Computed values

Au2O8Sr5 in #139 by r²SCAN → highest phonon frequency ω_max 629 1/cm, highest LO phonon frequency at Γ 619 1/cm, average phonon wavenumber 268 1/cm, Debye characteristic temperature from the first moment of the phonon spectrum 515 K, width of the largest phonon bandgap 38 1/cm, zero-point energy (ZPE) 49.9 meV/atom
Sc2Se4Sn in #12 by r2SCAN+rVV10 → closest Sc–Se contact distance 2.65 Å, closest Sn–Se contact distance 2.97 Å
AlCuSe2 in #84, Zn_Cu center, 1 in 8 by LC-ωPBE (remark: doubtful: the cell's symmetry or starting geometry may have kept it from a lower structure) → calculated width of the largest electronic gap close to EF 5.552 eV, calculated energy gap between occupied and unoccupied states 5.552 eV [expt.: undoped AlCuSe2 (chalcopyrite, I-42d): band gap 2.67 eV]
Br5K3Na2 in #12, on the lattice of Na2Tl3Br5 by rev-vdW-DF2 → calculated minimum vertical band gap 4.048 eV
MgInCrO4 in P4122, at 600 K by r2SCAN+U → lattice heat conductivity 11 W/(m K), lattice thermal conductivity without isotope scattering 11 W/(m K), κ_lat (grain size 100 nm) 6.5 W/(m K), lattice component of thermal diffusivity 3.3 mm²/s, CV per unit volume 3.37 MJ/(m³ K), heat-capacity-weighted anharmonic phonon linewidth as a percentage of frequency 1.9
Br5KPu2 in #71 by r2SCAN+rVV10 shifted to the HSE06 gap → RI (long-wavelength limit) 2.75, electronic contribution to the dielectric constant 7.54, refractive index at 589 nm 1.86, static electronic birefringence 1.405, birefringence at a wavelength of 589 nm 1.221, absorption threshold for vertical transitions at α = 1 μm⁻¹ 0.77 eV
a-Ga0.29Se0.29S0.24Sb0.18 by r2SCAN+rVV10 (remark: a learned potential made the glass) → density 4.61 g/cm3
PaNbO5 in P2221 by r²SCAN → average QTAIM charge of Pa 3.05 e, average QTAIM charge of Nb 2.85 e, average QTAIM charge of O -1.18 e
BaBr2EuH2 in #99 by r²SCAN → me* in the ab plane 0.45 m0, electron effective mass along [001] 0.93 m0
a-Al2O3 with a largely disordered NiZr metal gate, interfacial oxygen 4.5 nm⁻² by r2SCAN with HSE06 band edges (remark: a learned potential made the glass; doubtful) → hole barrier height 4.608 eV
MgAgCl3 in R-3 by PET-MAD-S 1.6 (machine-learned potential) → mean atomic volume 22 Å^3/atom
tetragonal S2Si, +3.6% shear strain between [110] and [001] by r²SCAN → calculated minimum vertical band gap 3.668 eV
Ba3MoO6 in #14 by r²SCAN → formation enthalpy -2.8 eV per atom
BaCoO6Ru in #149 by r2SCAN+U → CBM effective mass 2.00 m0
Pd7Se2(001) grown on Mg3Sb2(0001) by r2SCAN+rVV10 (remark: this method failed a lab check: work of separation) → work of separation per unit area 2.37 J m-2
Hf2NH2 in P-3m1 by GGA-PBEsol → density 12.91 g/cm3, energy relative to competing phases 3 meV/atom, DOS at EF 0.30 per eV per atom